rock-salt YSb (Fm-3m), (110) surface plane, YSb-terminated, with YSb beneath / r2SCAN+rVV10 / outward relaxation of surface Y atoms relative to the slab center -0.21 Å / outward relaxation of surface Sb atoms relative to the slab center 0.17 Å
CaMn(BO3)2 (R-3), (01-12) surface plane, terminated by half a layer of O, with B, O, half a layer of O and CaMn beneath / r2SCAN+U / outward relaxation of surface O atoms relative to the slab center -1.82 Å
Na2Cu2Si4O11 (P-1), (001) surface, ending in O over Cu / r2SCAN / outward relaxation of surface O atoms relative to the slab center 0.15 Å
La2NCl3 (Ibam), (011) surface plane, La-terminated, with Cl beneath / r2SCAN / outward relaxation of surface La atoms relative to the slab center -0.51 Å
LiCaSi2 (Pnma), (001) surface plane, Si-terminated, with Ca beneath / r2SCAN / outward relaxation of surface Si atoms relative to the slab center -0.04 Å
Zr2SeS3 (C2/m), (40-1) surface plane, Se-terminated, with S, Zr and S beneath / r2SCAN+rVV10 / outward relaxation of surface Se atoms relative to the slab center -0.17 Å
CrB4 (Pnnm), (100) surface, ending in half a plane of Cr over B / r2SCAN / outward relaxation of surface Cr atoms relative to the slab center -0.08 Å
BaLaO (P4/nmm), (100) surface plane, BaLaO-terminated, with BaLaO beneath / r2SCAN+rVV10 / outward relaxation of surface Ba atoms relative to the slab center 0.03 Å / outward relaxation of surface La atoms relative to the slab center -0.16 Å / outward relaxation of surface O atoms relative to the slab center -0.17 Å
Ti6Sn2P (P-62m), (10-10) surface plane, Ti-terminated, with Sn beneath / r2SCAN / outward relaxation of surface Ti atoms relative to the slab center -0.20 Å
In2Te (P-3m1), (0001) surface plane, In-terminated, with Te beneath / r2SCAN+rVV10 / outward relaxation of surface In atoms relative to the slab center 0.05 Å
BaAl4S7 (Pmn2_1), (010) surface plane, BaS3-terminated, with 2 Al beneath / r2SCAN / outward relaxation of surface S atoms relative to the slab center 0.09 Å / outward relaxation of surface Ba atoms relative to the slab center -0.88 Å
FeSnF6 (P-1), (101) surface, ending in F over 2 F / r2SCAN+U / outward relaxation of surface F atoms relative to the slab center 0.03 Å
Ba2Nb2O7 (Cmc2_1), (100) surface plane, Ba2Nb2O7-terminated, with Ba2Nb2O7 beneath / r2SCAN / outward relaxation of surface Nb atoms relative to the slab center -0.14 Å
Nb5Te4 (I4/m), (110) surface, ending in Te over Nb / r2SCAN / outward relaxation of surface Te atoms relative to the slab center 0.01 Å
LiYbCu2P2 (P-3m1), (0001) surface plane, terminated by half a layer of Li, with Cu beneath / r2SCAN / outward relaxation of surface Li atoms relative to the slab center -0.10 Å
LuGa2 (Imma), (001) surface plane, Lu-terminated, with 2 Ga beneath / r2SCAN / outward relaxation of surface Lu atoms relative to the slab center -0.23 Å
Mn4Co5Ga (P4/mmm), (101) surface plane, MnCo-terminated, with MnCo and CoGa beneath / r2SCAN / outward relaxation of surface Co atoms relative to the slab center 0.01 Å / outward relaxation of surface Mn atoms relative to the slab center 0.04 Å
AuGa (Pnma), (011) surface plane, Ga-terminated, with Au beneath / r2SCAN / outward relaxation of surface Ga atoms relative to the slab center -0.16 Å
Ta6Zn7 (R-3m), (10-11) surface plane, terminated by half a layer of Zn, with 2 Zn beneath / r2SCAN / outward relaxation of surface Zn atoms relative to the slab center -0.20 Å
As2TeSe2 (C2/m), (100) surface, ending in Te over As / r2SCAN+rVV10 / outward relaxation of surface Te atoms relative to the slab center 0.01 Å
EuAu3(CN)6·3H2O (P63/mcm), (10-10) surface, ending in half a plane of Au over 2 H / r2SCAN+rVV10 / outward relaxation of surface Au atoms relative to the slab center -0.95 Å
Gd2AlGe2 (C2/c), (20-1) surface, ending in Gd over Ge / r2SCAN / outward relaxation of surface Gd atoms relative to the slab center -0.18 Å
KPrF4 (Pnma), (101) surface, ending in F over half a plane of F, K, half a plane of F and Pr / r2SCAN / outward relaxation of surface F atoms relative to the slab center -0.23 Å
MgPtAu2O4 (P2/m), (11-1) surface, ending in 2 O over MgPtAu2 / r2SCAN / outward relaxation of surface O atoms relative to the slab center -0.05 Å
LaTa3O9 (Pnma), (001) surface plane, terminated by 2 Ta, with O beneath / r2SCAN / outward relaxation of surface Ta atoms relative to the slab center -0.07 Å
Han purple (BaCuSi2O6) (I4/mmm), (001) surface plane, terminated by half a layer of Ba, with CuO4 beneath / r2SCAN / outward relaxation of surface Ba atoms relative to the slab center -0.53 Å
BaBiBS4 (C2/m), (20-1) surface plane, Ba-terminated, with S beneath / r2SCAN / outward relaxation of surface Ba atoms relative to the slab center -0.48 Å
TlCu2S2 (I4/mmm), (001) surface plane, terminated by half a layer of Tl, with S beneath / r2SCAN / outward relaxation of surface Tl atoms relative to the slab center -0.46 Å
Cu5Sn2Te7 (C2), (001) surface, ending in half a plane of Cu over Te / r2SCAN+rVV10 / outward relaxation of surface Cu atoms relative to the slab center -1.87 Å
hexagonal Pd2Ge (P-62m), (10-10) surface plane, Pd-terminated, with Ge, Pd and Pd2Ge beneath / r2SCAN / outward relaxation of surface Pd atoms relative to the slab center -0.23 Å
wolframite-type InVO4, (001) surface plane, O-terminated, with O and InV beneath / r2SCAN / outward relaxation of surface O atoms relative to the slab center -0.17 Å
V3O6(AsO4) (P-4m2), (001) surface plane, terminated by 5 O, with V beneath / r2SCAN+rVV10 / outward relaxation of surface O atoms relative to the slab center 0.03 Å